formula, space group, system, method, remark, result
Ti4TaN4, I4/m, -, r2SCAN, -, shear modulus 160 GPa; Young's modulus 401 GPa
Cs₂UI₆(101̄0) slab, P3̄m1, thickness t = 14.3 Å, r2SCAN, -, surface electron affinity 4.2 eV
La₆SbP₂S₃, C2/m, -, r2SCAN+rVV10, -, width of hyperbolic range 0.00 eV; mean interband ε2 from 800 to 2500 nm 3.1
Sr2Bi2O2S3, C2/m, "N on O's site, in the growth that favours it most", r2SCAN with HSE06 band edges, -, formation energy with Fermi level in mid gap 3.22 eV
CaPt₃O₆, Cmmm, electrons as charge carriers, HSE06 + spin-orbit coupling, -, highest power factor over relaxation time (300 K) 10 ×10¹⁰ W/(m K² s); highest power factor over relaxation time (600 K) 29 ×10¹⁰ W/(m K² s); highest power factor over relaxation time (900 K) 46 ×10¹⁰ W/(m K² s)
La₂Ag₂Si₃, Cmcm, -, r2SCAN, -, unscreened plasma energy of free electrons 2.36 eV; least unscreened plasma energy over polarisations 1.43 eV; lowest plasmon 13.80 eV; sunlight absorbed by an opaque piece 49 %; daylight through a 10 nm film 21 %; width of hyperbolic range 0.00 eV
Ti7Al, Fm-3m, -, r2SCAN, -, colour CIELAB (L*) 78; colour CIELAB (a*) 1; colour CIELAB (b*) 2; colour CIELAB (C*) 2
CaMg3Cu2, P6/mmm, -, r2SCAN, -, mean Bader charge (Ca) 1.36 e; mean Bader charge (Mg) 1.21 e; mean Bader charge (Cu) -2.50 e
TiMnIr₂, Fm3̄m, -, r2SCAN, -, permittivity at 633 nm (ε1) 22; permittivity at 633 nm (ε2) 34
CaSc₂Au₃, P4/mmm, -, r2SCAN, -, absorption of a small sphere in water (400 to 700 nm) 29 μm²/μm³; absorption of a small sphere in water (700 to 1350 nm) 6.9 μm²/μm³
MgHg₂CdS₄, I4̄2m, "temperature: 300, mass of: Hg, mass: 112.4", "Boltzmann equation in r2SCAN, with Hg's mass set to 112.4", -, "mean lattice thermal conductivity at 300 K by the Boltzmann equation in r2SCAN, with one element's mass changed 1.26 W/(m K); lattice thermal conductivity in its best direction at 300 K by the Boltzmann equation in r2SCAN, with one element's mass changed 1.39 W/(m K); lattice thermal conductivity in its worst direction at 300 K by the Boltzmann equation in r2SCAN, with one element's mass changed 0.99 W/(m K); ratio of the best direction's lattice thermal conductivity to the worst's at 300 K by the Boltzmann equation in r2SCAN, with one element's mass changed 1.41; mean lattice thermal conductivity with one isotope of each element at 300 K by the Boltzmann equation in r2SCAN, with one element's mass changed 1.26 W/(m K); mean width of the phonons, as a share of their frequency, at 300 K by the Boltzmann equation in r2SCAN, with one element's mass changed 3.64 %"
Mg₂Au₄ZnIn, R3̄m, -, r2SCAN, -, states at the Fermi level 0.27 per eV per atom
NiTaO₄, P2/c, -, r2SCAN+U, -, Curie temperature 72 K; mean field temperature 95 K; Curie Weiss temperature 95 K; magnon bandwidth 79 meV; spin wave stiffness 188 meV Å²; exchange stiffness 1.2 pJ/m
ZnZr₃, P6̄m2, -, PET-OMat-S (machine-learned potential), -, volume 22 Å³/atom
K₄BaSi₃O₉, Ama2, -, r2SCAN, signs depend on the cell's orientation, piezoelectric stress coefficient (e15) 0.10 C/m²; piezoelectric stress coefficient (e24) 0.17 C/m²; piezoelectric stress coefficient (e31) -0.01 C/m²; piezoelectric stress coefficient (e32) 0.21 C/m²; piezoelectric stress coefficient (e33) -0.27 C/m²
ZrSeF2, P4/nmm, -, r2SCAN+rVV10, -, calculated least direct gap 1.73 eV
Ti₃RhPdIn₃, P6̄, -, r2SCAN, -, interband ε2 (0.5 eV) 63; interband ε2 (0.75 eV) 46; interband ε2 (1 eV) 47; interband ε2 (1.25 eV) 38; interband ε2 (1.5 eV) 30; interband ε2 (2 eV) 20
MgMnF₄, Cm, -, r2SCAN+U shifted to the HSE06 gap, -, onset of direct absorption at 1 per μm 7.16 eV; calculated onset above band gap 1.31 eV; onset of direct absorption at 10 per μm 7.97 eV; direct absorption at 589 nm 0.00 per μm; efficiency of an ideal solar cell 0.5 μm thick by direct absorption 0.0 %
Sr₂Ca₅Ni₂, Cmce, -, r2SCAN, -, plasma frequency 1.39 eV; rms Fermi velocity 2.04 ×10⁵ m/s; resistivity times mean free path 57.3 ×10⁻¹⁶ Ω m²; lowest plasma frequency 1.08 eV; highest plasma frequency 1.56 eV; resistivity times mean free path along best axis 48.3 ×10⁻¹⁶ Ω m²
YHOSe, P2₁/m, -1.5% equibiaxial strain in (001), r2SCAN, -, lowest optical phonon at the zone centre (negative if imaginary) 96.33 cm⁻¹
Tb2O2S, P-3m1, electrons, HSE06, -, highest power factor over relaxation time (300 K) 6.5 ×10¹⁰ W/(m K² s); highest power factor over relaxation time (600 K) 20 ×10¹⁰ W/(m K² s); highest power factor over relaxation time (900 K) 40 ×10¹⁰ W/(m K² s)
Na₄Pd₃RhO₈, C2/m, -, r2SCAN, -, mean Bader basin volume (Na) 8.0 Å³; mean Bader basin volume (Pd) 15.3 Å³; mean Bader basin volume (Rh) 11.0 Å³; mean Bader basin volume (O) 12.5 Å³
AgHg₂GaSeS₃, Cm, -, evGW@r2SCAN, -, calculated band gap 0.8 eV
CaPtAl11, C2/m, -, r2SCAN, -, states at the Fermi level 0.37 per eV per atom
Ba₃Sc₂O₅Cl₂, I4/mmm, -, r2SCAN, -, volume 18 Å³/atom
Sr₅Se₄S, I4/mmm, -, HSE06, -, calculated band gap 3.1 eV
La₆Ge₂SbTe₃, C2/m, -, r2SCAN+rVV10, -, nearest neighbours (La–Ge) 3.05 Å; nearest neighbours (La–Sb) 3.19 Å; nearest neighbours (La–Te) 3.25 Å
Y₁₂Co₆In, Im3̄, -, r2SCAN, -, plasma frequency 1.23 eV; rms Fermi velocity 1.41 ×10⁵ m/s; resistivity times mean free path 50.3 ×10⁻¹⁶ Ω m²; spin polarisation of current -29 %
C₁₂H₂₆N₆O₈, P1̄, -, r2SCAN, -, r2SCAN gap without the coupling 5.42 eV
Ti₂FeNiSb₂, R3m, 600 K, r2SCAN, -, lattice thermal conductivity 8.1 W/(m K); isotopically pure lattice thermal conductivity 8.2 W/(m K); lattice thermal conductivity in 100 nm grains 5.5 W/(m K); lattice thermal diffusivity 3.4 mm²/s; isochoric heat capacity 2.39 MJ/(m³ K); heat capacity weighted anharmonic linewidth percent of frequency 1.0
La₂Ru₃Ge₅, Ibam, "neutral missing ruthenium atom, under Ru-rich conditions, 8j site with fractional coordinates 0.09, 0.65, 0", r2SCAN, -, unrelaxed formation energy 1.72 eV; change of net moment 0.0 μB
VMnRu, I4mm, -, r2SCAN, -, interband ε2 (0.5 eV) 32; interband ε2 (0.75 eV) 30; interband ε2 (1 eV) 27; interband ε2 (1.25 eV) 34; interband ε2 (1.5 eV) 39; interband ε2 (2 eV) 37